Within r²SCAN, Mg4MnAu5 in P4/mmm is found to have a net magnetization of 0.00 Bohr magnetons per atom. Within r²SCAN, Ni9Ge2Si in No. 123 is found to have a net magnetization of 0.03 Bohr magnetons per atom. Na3U2TiN6 in C2/m was studied in r²SCAN, where its net magnetization equals 0.00 Bohr magnetons per atom. Ba20OTe19 in No. 9 was studied in r²SCAN+rVV10, where its net magnetization equals 0.00 Bohr magnetons per atom.